First-principles data

NpLa₂Li₃Se₆ in C2/m by HSE → computed band-gap energy 1.80 eV
TaRu3 in Pm-3m by GW (G0W0@PBEsol) → computed band-gap energy 0.00 eV
PtCo2Pd in P4mm by AM05 → computed band-gap energy 0.00 eV
ZnLi₂NaF₆ in C2/c by HSE → computed band-gap energy 1.28 eV
PdY₄Te₂Se in P2/m by r2SCAN+rVV10 → computed band-gap energy 0.00 eV
Ga₆FeGe₂ in P6̄2m by r²SCAN → computed band-gap energy 0.00 eV
Mg₂AsN₃ in Cmc2₁ by HSE → computed band-gap energy 4.15 eV
C₂₆H₃₄Cl₄NOPPd in P1 by HSE → computed band-gap energy 3.64 eV
W₂B in I4/mcm, uniaxially strained by +4.5% along [100], zero transverse strain by WC → computed band-gap energy 0.00 eV [lab value: unstrained W2B (I4/mcm): band gap = 0 eV (a metal, no gap)]
Cr₂MnTlO₈ in C2/m by r2SCAN+U → computed band-gap energy 1.35 eV
AuLaCaTe₃ in C2/m by r2SCAN+rVV10 → computed band-gap energy 0.19 eV
Li₄P₂O₇ in P2₁/c by HSE → computed band-gap energy 7.74 eV
Co₂Na₇O₆ in C2/c, geometry: r2SCAN by HISS → computed band-gap energy 1.89 eV
CrSc₂Tl₃S₆ in C2/m by HSE → computed band-gap energy 1.04 eV
SnGa₂ZnN₄ in I4̄2m by GW (G0W0@HSE06) → computed band-gap energy 2.15 eV
SnPb₇Se₈ in Fm3̄m by BEEF-vdW → computed band-gap energy 0.28 eV